First-principles data

* rock-salt BaSe (space group Fm-3m), -1.5% uniaxial strain along [110]: vdW-DF-C09 computed lowest direct bandgap 2.368 eV; vs measured: unstrained BaSe (NaCl type, Fm-3m): smallest direct gap 3.66 eV (single crystal, 2 K, direct gap at X point)
* B2O3 (space group Pc): r2SCAN meta-GGA net spin moment 0.00 μB per atom
* Fr2GeH6 (space group Fm-3m), gap: HSE06, wavelength: 589, thickness: 500: an independent-particle absorption spectrum (r²SCAN, shifted to HSE06's gap) computed blueshift of the optical absorption onset from the electronic band gap 1.72 eV, polarization anisotropy of the absorption onset 0.00 eV, α(589 nm) 0.00 per μm, theoretical maximum solar cell efficiency for a film 500 nm thick 0.3 %, refractive index at 589 nm 1.87, birefringence Δn at 589 nm 0.000
* infinite-layer CuCaO2, (001)-plane biaxial strain: +3.6%, cell clamped out of plane: PW91 electronic density of states near the Fermi level (within about 0.2 eV) 0.214 states/eV per atom, average Fermi velocity 5.832 10⁵ m/s, elastic strain energy 37.53 meV/atom, mean in-plane normal stress in the tension-positive convention 13.15 GPa
* KSm2AuO5 (space group P4/mbm), no spin: DFT (PBE) volume 15.1 Å^3/atom
* Pd7Li (space group Fm-3m): DFT (PBE) ρ_calc 10.42 g cm⁻³, decomposition energy ΔE_d (compound minus competing phases) -40 meV/atom, cohesion energy 3.62 eV per atom, Fermi-level density of states 1.81 per eV per atom
* FeO2H (space group I4/m): r²SCAN+U computed minimum vertical gap between the valence and conduction bands 2.59 eV
* WVNaO6 (space group R3): r2SCAN meta-GGA net spin moment 0.00 μB per atom